DFT results

crystal  space group  method  remark  result
MnNi2Pt6  No. 12  r²SCAN  -  volume of the conventional unit cell (Z = 2) 256.9 Å³
rhombohedral Al4C3  -  LDA  -  unit cell volume (hexagonal axes, 21 atoms) 236.7 Å³
YNi4Si6  No. 121  GGA-PBEsol  -  volume of the conventional unit cell 305.6 Å³; number of atoms in the cell 22
Ag2Te2Se  No. 166  r2SCAN+rVV10  -  volume of the conventional unit cell (hexagonal axes) 387.3 Å³; number of atoms in the cell 15; volume per atom 25.82 Å³
MgSmPd4In2  No. 166  MACE-MPA-0 (machine-learned potential)  -  cell volume (hexagonal axes) 450.4 Å³; number of atoms in the cell 24; volume per atom 18.76 Å³
InNbO4  No. 12  GGA-PBEsol  -  unit cell volume 341.8 Å³; number of formula units Z 4
PdAuSn  No. 216  HSE  -  unit cell volume 251.2 Å³; number of atoms in the cell 12
SrSn2Te3  No. 26  r2SCAN+rVV10  -  unit cell volume (12 atoms) 402.6 Å³
Zr4Mo3Tc5  No. 187  r²SCAN  -  volume of the unit cell 210.0 Å³; number of formula units Z 1
Pt2SeTe3  No. 1  rev-vdW-DF2  -  volume of the unit cell 148.5 Å³; number of formula units Z 1; volume per atom 24.75 Å³
PbCdSSe  No. 186  GGA-PBE  -  unit cell volume 237.4 Å³; number of formula units Z 2; volume per atom 29.68 Å³
Na2(N3)Br  No. 14  r2SCAN+rVV10  -  volume of the unit cell (12 atoms) 215.2 Å³; volume per atom 17.93 Å³
CS14  No. 166  HSE06+D3(BJ)  -  unit-cell volume (hexagonal axes, 45 atoms) 1115 Å³; volume per atom 24.77 Å³
CsFeO2  Fd-3m  r2SCAN+rVV10  not the ground state  cell volume V 629.1 Å³; number of atoms in the cell 32
RhAuAl2  No. 225  r²SCAN  -  unit cell volume (16 atoms) 232.6 Å³
YHfPdCu  No. 216  r2SCAN+D3(BJ)-ATM  -  conventional cell volume 304.3 Å³; number of atoms in the cell 16
ZrOSe  No. 62  r²SCAN  -  cell volume 221.6 Å³; number of formula units Z 4
MgAuZn2  No. 123  r²SCAN  -  volume of the conventional unit cell (Z = 1) 63.66 Å³
Ba2V2Te2O11  No. 11  r²SCAN  -  unit cell volume 555.6 Å³; number of atoms in the cell 34
AlB2-type MgB2  -  revPBE  -  conventional cell volume (3 atoms) 29.40 Å³; volume per atom 9.800 Å³
Nb2SeS2  No. 63  r2SCAN+rVV10  -  cell volume V (40 atoms) 774.8 Å³; volume per atom 19.37 Å³
Mo8CrW  No. 2  HSE  -  cell volume 150.7 Å³; number of atoms in the cell 10; volume per atom 15.07 Å³
TiNb3Si8  Cm  r²SCAN  -  unit cell volume (Z = 2) 355.3 Å³
Cu3AsTe4  I-42m  r²SCAN  -  cell volume (16 atoms) 424.0 Å³